DFT results

DFT (r2SCAN) gives VFeSi (space group #62) a mean V Bader volume of 10.4 Å3, a mean Fe Bader volume of 12.0 Å3 and a mean Si Bader volume of 14.8 Å3.
DFT (r2SCAN) predicts that Y₂Zr₄In₃N₃ (space group #15) has a mean Y Bader volume of 15.7 Å3, a mean Zr Bader volume of 15.2 Å3, a mean In Bader volume of 29.8 Å3 and a mean N Bader volume of 13.7 Å3.
DFT (r2SCAN) gives LaAg₂SnSi (space group #107) a mean La Bader volume of 23.4 Å3, a mean Ag Bader volume of 20.7 Å3, a mean Sn Bader volume of 26.0 Å3 and a mean Si Bader volume of 19.8 Å3.
DFT (r2SCAN) gives Sc2Se (space group P63/mmc) a mean Sc Bader volume of 19.9 Å3 and a mean Se Bader volume of 27.9 Å3.
DFT (r2SCAN) predicts that Sc₂Bi (space group #139) has a mean Sc Bader volume of 16.0 Å3 and a mean Bi Bader volume of 42.5 Å3.
r²SCAN+U+rVV10 gives MgV₆O₅F₁₉ (space group #1) a mean Mg Bader volume of 4.9 Å3, a mean V Bader volume of 6.5 Å3, a mean O Bader volume of 14.1 Å3 and a mean F Bader volume of 14.1 Å3.
DFT (r2SCAN) gives SrLaCuO₄ (space group #107) a mean Sr Bader volume of 15.7 Å3, a mean La Bader volume of 18.0 Å3, a mean Cu Bader volume of 7.3 Å3 and a mean O Bader volume of 12.7 Å3.
DFT (r2SCAN) predicts that YTh2P3 (space group Immm) has a mean Y Bader volume of 15.7 Å3, a mean Th Bader volume of 22.5 Å3 and a mean P Bader volume of 28.9 Å3.
DFT (r2SCAN) predicts that Ni₂IrPd (space group #166) has a mean Ni Bader volume of 10.7 Å3, a mean Ir Bader volume of 15.2 Å3 and a mean Pd Bader volume of 14.8 Å3.
DFT (r2SCAN) predicts that Ca₂AgGa₃ (space group #8) has a mean Ca Bader volume of 14.4 Å3, a mean Ag Bader volume of 26.6 Å3 and a mean Ga Bader volume of 24.4 Å3.
DFT (r2SCAN) predicts that LaPdSnGe (space group #63) has a mean La Bader volume of 23.7 Å3, a mean Pd Bader volume of 20.6 Å3, a mean Sn Bader volume of 31.6 Å3 and a mean Ge Bader volume of 18.1 Å3.
r²SCAN+rVV10 predicts that Tl₂LaCeS₄ (space group #10) has a mean Tl Bader volume of 31.2 Å3, a mean La Bader volume of 21.2 Å3, a mean Ce Bader volume of 20.6 Å3 and a mean S Bader volume of 30.9 Å3.
DFT (r2SCAN) predicts that BaPd₂As₂ (space group #11) has a mean Ba Bader volume of 24.3 Å3, a mean Pd Bader volume of 19.7 Å3 and a mean As Bader volume of 21.1 Å3.
DFT (r2SCAN) gives La₂CoPtN (space group #123) a mean La Bader volume of 20.6 Å3, a mean Co Bader volume of 15.8 Å3, a mean Pt Bader volume of 29.8 Å3 and a mean N Bader volume of 12.0 Å3.
DFT (r2SCAN) predicts that LaYCuZn (space group F-43m) has a mean La Bader volume of 24.0 Å3, a mean Y Bader volume of 18.2 Å3, a mean Cu Bader volume of 25.8 Å3 and a mean Zn Bader volume of 26.7 Å3.
r²SCAN+rVV10 predicts that AsP (space group #10) has a mean As Bader volume of 22.2 Å3 and a mean P Bader volume of 21.7 Å3.
DFT (r2SCAN) predicts that Y3Pt2Ag (space group Cmmm) has a mean Y Bader volume of 15.2 Å3, a mean Pt Bader volume of 29.8 Å3 and a mean Ag Bader volume of 26.2 Å3.
DFT (r2SCAN) predicts that ScMg3Ag4 (space group P4/mmm) has a mean Sc Bader volume of 11.8 Å3, a mean Mg Bader volume of 6.4 Å3 and a mean Ag Bader volume of 29.4 Å3.
r²SCAN+rVV10 gives Na₃BaSr₂As₂P (space group #38) a mean Na Bader volume of 10.2 Å3, a mean Ba Bader volume of 29.9 Å3, a mean Sr Bader volume of 22.0 Å3, a mean As Bader volume of 46.2 Å3 and a mean P Bader volume of 48.2 Å3.
r²SCAN+rVV10 gives B6N6H10 (space group C2/c) a mean B Bader volume of 2.5 Å3, a mean N Bader volume of 17.8 Å3 and a mean H Bader volume of 7.8 Å3.
DFT (r2SCAN) gives Sr3Pt2In3 (space group C2/m) a mean Sr Bader volume of 21.0 Å3, a mean Pt Bader volume of 29.1 Å3 and a mean In Bader volume of 35.8 Å3.
DFT (r2SCAN) predicts that Na₃CmV₂O₈ (space group #14) has a mean Na Bader volume of 8.8 Å3, an average Bader volume of Cm of 17.5 Å3, a mean V Bader volume of 7.5 Å3 and a mean O Bader volume of 17.2 Å3.
DFT (r2SCAN) predicts that BaPdZn₃ (space group #221) has a mean Ba Bader volume of 28.6 Å3, a mean Pd Bader volume of 23.2 Å3 and a mean Zn Bader volume of 21.7 Å3.
DFT (r2SCAN) predicts that Fe₃Al₂B₂ (space group #10) has a mean Fe Bader volume of 13.2 Å3, a mean Al Bader volume of 6.4 Å3 and a mean B Bader volume of 8.3 Å3.
DFT (r2SCAN) gives Ti₄MnIr₃ (space group #139) a mean Ti Bader volume of 9.0 Å3, a mean Mn Bader volume of 14.0 Å3 and a mean Ir Bader volume of 21.8 Å3.
DFT (r2SCAN) gives TaV (space group Cmcm) a mean Ta Bader volume of 18.6 Å3 and a mean V Bader volume of 13.1 Å3.
r²SCAN+rVV10 predicts that Cs₂TlRhBr₆ (space group #225) has a mean Cs Bader volume of 39.9 Å3, a mean Tl Bader volume of 26.9 Å3, a mean Rh Bader volume of 14.7 Å3 and a mean Br Bader volume of 36.1 Å3.
DFT (r2SCAN) gives NaGd₂TaO₆ (space group #14) a mean Na Bader volume of 7.4 Å3, a mean Gd Bader volume of 14.7 Å3, a mean Ta Bader volume of 8.8 Å3 and a mean O Bader volume of 14.0 Å3.
DFT (r2SCAN) gives MoAuAl₂ (space group #123) a mean Mo Bader volume of 21.2 Å3, a mean Au Bader volume of 24.3 Å3 and a mean Al Bader volume of 7.7 Å3.
DFT (r2SCAN) gives RbIrF5 (space group C2/c) a mean Rb Bader volume of 25.3 Å3, a mean Ir Bader volume of 12.5 Å3 and a mean F Bader volume of 15.2 Å3.
r²SCAN+U predicts that Ba₂NpHfO₆ (space group #12) has a mean Ba Bader volume of 23.3 Å3, a mean Np Bader volume of 15.9 Å3, a mean Hf Bader volume of 9.9 Å3 and a mean O Bader volume of 14.3 Å3.
DFT (r2SCAN) gives Fe₆Ni₅Ir (space group #65) a mean Fe Bader volume of 10.5 Å3, a mean Ni Bader volume of 11.7 Å3 and a mean Ir Bader volume of 17.6 Å3.